First-principles data

- tetragonal LaPd4Sb2 (P42/mnm, no. 136): r²SCAN bulk modulus B 120 GPa
- TaMo2 (Cmcm): r²SCAN bulk modulus B 252 GPa
- monoclinic InS (C2/m, no. 12): rVV10 frequency of the lowest Γ-point optical mode (negative values denote imaginary frequencies) 43.38 cm-1
- monoclinic Cd3Se2S (Cc, no. 9), temp. 300 K: r2SCAN+rVV10 phonon frequency below which 50% of the heat is carried for a grain size of 100 nm 32 cm-1, phonon frequency below which 90% of the heat is carried for a grain size of 100 nm 92 cm-1
- SrLa2NiTe5 (Pmmm): r²SCAN formation energy from the elements -1.38 eV per atom
- Li4RuO5 (C2/c): r²SCAN convex hull distance ΔE_hull 0.0 meV per atom, cohesive energy Ec 4.45 eV per atom, mass per unit volume 3.44 g/cm³
- orthorhombic La4RhAu3 (Pmm2, no. 25): r²SCAN unscreened Drude plasma frequency ħω_p 3.65 eV, smallest eigenvalue of the unscreened plasma frequency tensor 2.71 eV, position of the lowest plasmon resonance 11.36 eV, plasmonic quality factor −ε1/ε2 at 633 nm 0.30, solar absorptance at zero transmittance 42 %, luminous transmittance T_lum for a 10 nm thin film 35 %
- monoclinic BaAsN (C2/m, no. 12): r2SCAN+rVV10 average volume of barium atoms by Bader partitioning 29.3 Å3, average volume of arsenic atoms by Bader partitioning 32.8 Å3, average volume of nitrogen atoms by Bader partitioning 18.5 Å3
- monoclinic AgCo(SeO4)2 (C2/m, no. 12): r2SCAN+U (remark: elastically unstable) C44 -42.4 GPa, C55 42.7 GPa, C66 12.1 GPa, C15 18.0 GPa, C25 4.8 GPa, C35 5.7 GPa
- rhombohedral Na3AuS2 (R32, no. 155): PBEsol (remark: doubtful: the cell is unstable against strain in DFT) c11 29.96 GPa, c12 24.19 GPa, c13 17.39 GPa, c33 33.01 GPa, c44 -4.21 GPa
- inverse spinel MgFe2O4 (Imma, no. 74): PBEsol (remark: in the model cell's axes, which needn't be the real crystal's) c11 240 GPa, c12 109 GPa, c13 101 GPa, c33 228 GPa, c44 88.0 GPa, c66 53.5 GPa
- Ti10Sn6B (P-31m): r²SCAN shear modulus of elasticity 68.1 GPa, Young's modulus 171 GPa, lateral contraction ratio ν 0.26, mass per unit volume 6.52 g/cm³, K 116 GPa, universal elastic anisotropy index 0.42
- tetragonal Cs2K2OBr2 (I4/mmm, no. 139): r2SCAN+rVV10 electric field gradient Vzz at Br -1.29 ×10²¹ V/m², EFG asymmetry parameter η at the Br site 0.00, magnitude of the Br quadrupole coupling constant 9.60 MHz, Br NQR frequency ν_NQR (highest line) 4.80 MHz
- rhombohedral RbAlSbH(11-20) surface (R3m, no. 160), 13.1 Å thin film: r²SCAN γ_surf 0.40 J m-2
- Ra2SrIrO6 (Fm-3m): r²SCAN calculated minimum direct band gap 0.75 eV, calculated SOC-corrected band gap 0.66 eV
- C-type Gd2O3: r2SCAN0 calculated band gap Eg 6.18 eV [lab value: band gap = 5.3 eV (bixbyite)]